First-principles data

According to hybrid DFT (HSE06), MgSnVO3F3 in Pca21 has a calculated least direct gap of 3.03 eV. According to perturbation theory (r2SCAN), TiCs4SiAs4 in I222 (temperature: 900, bands: hse06, carriers: holes, doping: 19) has an electronic permittivity, as AMSET was given it of 5.9. According to DFT (r2SCAN), GaAl4Sb4As in Imm2 has a formation energy of -0.31 eV per atom. At the hybrid DFT (HSE06) level, CaMg3Ta2N6 in C2/m shows a calculated least direct gap of 1.98 eV, a calculated band gap with spin-orbit coupling of 1.78 eV and a calculated least direct gap with spin-orbit coupling of 1.97 eV. According to DFT (r2SCAN), ZnIr2Sc in P4/mmm has a width of hyperbolic range of 0.03 eV and a mean interband ε2 from 800 to 2500 nm of 36. At the r2SCAN+rVV10 level, Ag(XeF2)2(PF6) in I4/mcm shows an elastic constant (C11) of 41.0 GPa, an elastic constant (C12) of 30.8 GPa, an elastic constant (C13) of 34.1 GPa, an elastic constant (C33) of 59.4 GPa, an elastic constant (C44) of 21.4 GPa and an elastic constant (C66) of 22.1 GPa. According to r2SCAN and r2SCAN+rVV10, LaSrAsS in R3m has a static dielectric constant of 19.3. At the r2SCAN+rVV10 level, Y3GeTaCl5 in P21/m shows a formation energy of -1.98 eV per atom. At the HSE12 level, the Zn3Mg2S4Se (100) surface in I-4m2 (t_film = 5.8 Å) shows a calculated band gap of 3.60 eV. According to hybrid DFT (HSE06), the (010) surface of Mg2Cd3Se2Te3 in Cm (8.9 Å film) has a surface ionization energy of 6.14 eV. According to HLE17, ZnYSbS in R-3m has a hole mass (harmonic mean over directions) of 0.352 m_e. According to r2SCAN+rVV10, ZrNSe in P21/m has a net magnetic moment of 0.00 μB per atom. At the DFT (r2SCAN) level, CuBiO3 in Pnma shows an electron Frohlich coupling of 1.54, an electron polaron binding of 56 meV, an electron polaron mass of 2.2 m_e and a mean longitudinal polar phonon of 36 meV. According to DFT (r2SCAN), Zn5Cu2Ir2 in P-1 has a width of hyperbolic range of 0.00 eV and a mean interband ε2 from 800 to 2500 nm of 33. According to r2SCAN+rVV10, melt-quenched amorphous Sn0.62In0.21Ga0.17O1.81 (remark: a learned potential made the glass; this method failed its lab check; its conductivities tend to be low) has a Allen-Feldman thermal conductivity at 300 K of 0.837 W/(m K) and a thermal diffusivity at 300 K of 0.334 mm²/s. At the r2SCAN+U level, VZnAs2O7 in P21/c shows a hole mass (along a) of 4.1 m_e and a hole mass (along b) of 33 m_e.